Simulation summary

r²SCAN+U run on CeB2O4Cl (space group P-1), (010) facet, outermost layer Cl, subsurface Ce, O and O finished: calculated gap at face = 1.85 eV
DFT (r2SCAN) run on BaAl4Sb2O12 (space group I4/m), (100) surface, ending in 3 O over Al4Sb2O6 finished: calculated gap at face = 2.70 eV
r²SCAN+rVV10 run on Sr3GaP3 (space group Cmce), (201) surface, ending in Sr over P, P, Sr and Ga finished: calculated gap at face = 0.98 eV
r²SCAN+rVV10 run on CaMg2Bi2 (space group P-3m1), (10-11) surface, ending in Mg over Bi finished: calculated gap at face = 1.05 eV
r²SCAN+rVV10 run on HgCd3Te4 (space group P-4m2), (114) surface, ending in HgCd3Te4 over HgCd3Te4 finished: calculated gap at face = 0.71 eV
DFT (r2SCAN) run on BaTi4(PO4)6 (space group R-3), (0001) facet, outermost layer Ti, subsurface 3 O finished: calculated gap at face = 1.54 eV
r²SCAN+rVV10 run on Ta2O3(SeO4)2 (space group R-3m), (0001) facet, outermost layer O, subsurface Se finished: calculated gap at face = 3.39 eV
DFT (r2SCAN) run on Sn2IF3 (space group Cmcm), (100) facet, outermost layer Sn2IF3, subsurface Sn2IF3 finished: calculated gap at face = 2.81 eV
r²SCAN+U run on K2Fe(SO4)F3 (space group Pbcn), (010) facet, outermost layer 2 O, subsurface S, 2 O, 2 K, F and 2 F finished: calculated gap at face = 2.12 eV
DFT (r2SCAN) run on La4CuO7 (space group C2/m), (20-1) facet, outermost layer O, subsurface La finished: calculated gap at face = 0.93 eV
r²SCAN+U run on Sr2Ni(PO4)2 (space group P21/c), (010) surface, ending in Sr over O finished: calculated gap at face = 3.39 eV
DFT (r2SCAN) run on wurtzite AlP (space group P63mc), (10-10) facet, outermost layer AlP, subsurface AlP finished: calculated gap at face = 2.15 eV
DFT (r2SCAN) run on BaP2O6 (space group P212121), (001) facet, outermost layer O, subsurface O and P finished: calculated gap at face = 6.10 eV
r²SCAN+rVV10 run on KSrPS4 (space group Pnma), (100) facet, outermost layer K, subsurface S finished: calculated gap at face = 2.99 eV